r2SCAN+rVV10 run on monoclinic zirconium titanium nitride (ZrTi4N) [C2/c] finished: adhesion energy per unit area on Zn(0001) calculated with r2SCAN+rVV10 = 2.95 J/m^2